Computed values

Crystal; Space group; Method; Electron-phonon coupling λ with 0.1 holes per atom in r2SCAN; Logarithmic mean energy of the phonons that couple with 0.1 holes per atom in r2SCAN [meV]; Superconducting temperature by anisotropic theory with 0.1 holes per atom in r2SCAN [K]; Superconducting temperature with 0.1 holes per atom in r2SCAN [K]
zinc beryllium telluride (ZnBeTe2); P-4m2; r²SCAN; 0.32; 14.1; 0.1; 0.1